At the HSE06 level, InAlK2Sb2 in Cm shows a cell volume (12 atoms) of 417.3 Å³.